NiIrGe2 (space group P21/m), (101) surface, no spin / r2SCAN meta-GGA / workfunction: 4.79 eV